Computed values

We ran r2SCAN on ZrCuAuAl [P-6m2] and found that its product of resistivity and electron mean free path along the least favourable axis is 23.3 ×10⁻¹⁶ Ω m².
We ran r2SCAN+rVV10 on Au4Sb2Te3 [C2/m, no. 12] and found that its product of resistivity and electron mean free path along the least favourable axis is 18.3 ×10⁻¹⁶ Ω m².
We ran r2SCAN on HfIrAl [P-62m] and found that its product of resistivity and electron mean free path along the least favourable axis is 32.1 ×10⁻¹⁶ Ω m².
When Se2Te5Y5 [C2/m, no. 12] is calculated with r2SCAN+rVV10, the product of resistivity and electron mean free path along the least favourable axis is 252 ×10⁻¹⁶ Ω m².